Simulation summary

- Li2Ca2Mg2O5 in P-3m1: PBE+D3(BJ) volume of the unit cell 116.0 Å³, number of formula units Z 1
- ZrSn2Te6 in R-3: DFT (LDA) unit cell volume (hexagonal axes) 818.7 Å³, number of formula units Z 3
- MgHfSi2O7 in C2: DFT-PBE unit cell volume (Z = 2) 259.1 Å³, volume per atom 11.78 Å³
- Ti2AlN MAX phase: DFT-PBEsol conventional cell volume 102.9 Å³, number of atoms in the cell 8
- cubic Laves phase ZrCo2: DFT-r2SCAN volume of the conventional unit cell 335.0 Å³, number of formula units Z 8
- C15 TaV2 in Fd-3m: optB88-vdW cell volume V (Z = 8) 359.0 Å³
- Y5ScNi2Zn4 in C2/m: DFT-HSE06 volume of the conventional unit cell (Z = 2) 505.0 Å³
- Mn3CP in Cmcm: r²SCAN+rVV10 conventional cell volume 217.0 Å³, number of atoms in the cell 20
- Ca2Al3GaTe8 in C2: DFT-r2SCAN unit cell volume 968.5 Å³, number of atoms in the cell 28, volume per atom 34.59 Å³
- zinc-blende AlAs: DFT-PBEsol volume of the conventional unit cell (8 atoms) 183.4 Å³
- In3Al5N7P in P3m1: DFT-r2SCAN volume of the unit cell (Z = 1) 210.2 Å³, volume per atom 13.14 Å³
- Fe3Ni7 in C2/m: DFT-PBEsol volume of the conventional unit cell 212.8 Å³, number of formula units Z 2, volume per atom 10.64 Å³
- ScOs2Ge2 in I4/mmm: MACE-MPA-0 (machine-learned potential) unit cell volume (Z = 2) 173.5 Å³
- NbIr in Pnma: DFT-r2SCAN volume of the unit cell (8 atoms) 129.4 Å³
- La2Al3LuO9 in P3m1: BEEF-vdW volume of the unit cell (15 atoms) 187.0 Å³
- CdPdNiIn in F-43m: DFT-PBEsol unit cell volume (16 atoms) 252.9 Å³, volume per atom 15.81 Å³
- AlB2-type LuB2: DFT-PBE volume of the conventional unit cell (Z = 1) 33.63 Å³
- CuAlTe2 in Amm2: PBE+D3(BJ) unit-cell volume (8 atoms) 192.0 Å³
- BaSrGeS4 in P2_1/m: DFT-r2SCAN volume of the conventional unit cell 375.3 Å³, number of atoms in the cell 14, volume per atom 26.81 Å³
- Ca5Sm2Rh in C2/m: DFT-PBEsol unit cell volume 572.0 Å³, number of formula units Z 2
- berthierite (FeSb2S4): LAK cell volume V (28 atoms) 683.5 Å³
- Hf3Zr2N5 in R-3m: DFT (LDA) unit-cell volume (hexagonal axes, 30 atoms) 341.3 Å³
- Lu2Sc4Al2N in I4/mmm: DFT-PBEsol unit cell volume 355.0 Å³, number of formula units Z 2, volume per atom 19.72 Å³
- Li4Cu3Ti2O9 in C2/m: DFT-r2SCAN cell volume V (Z = 2) 348.1 Å³, volume per atom 9.670 Å³
- Mg4TeSe3 in R3m: DFT-r2SCAN conventional cell volume (hexagonal axes) 673.2 Å³, number of formula units Z 3
- La5GdPtMg2 in Amm2: DFT-PBEsol unit cell volume (Z = 2) 536.0 Å³, volume per atom 29.78 Å³
- MgCd2Se3 in P3m1: DFT-PBEsol unit cell volume (6 atoms) 165.2 Å³, volume per atom 27.53 Å³
- Y2ZrO2 in I4/mmm: DFT-PBEsol cell volume (10 atoms) 211.6 Å³
- InGaS2 in R3m: PBE+D3(BJ) cell volume V (hexagonal axes) 283.6 Å³, number of atoms in the cell 12
- HgZnS2 in P3m1: rSCAN volume of the conventional unit cell (4 atoms) 90.42 Å³, volume per atom 22.60 Å³
- WRu3O8 in P2/m: DFT-PBEsol cell volume V 126.4 Å³, number of formula units Z 1
- K2Li2MgZnTe4 in Cm: PET-OMat-S+D3(BJ) (machine-learned potential) cell volume V 585.3 Å³, number of formula units Z 2